| formula | space group | system | theory | computed electronic band gap [eV] | experiment |
|---|---|---|---|---|---|
| BaCu6Ge2S8 | Pbcm, #57 | - | HSE06 hybrid DFT | 2.09 | - |
| zinc-blende beryllium selenide | F-43m, #216 | -2.4% (111) biaxial strain | HSE06 hybrid DFT | 3.29 | unstrained BeSe (F-43m): band gap 4.2 eV |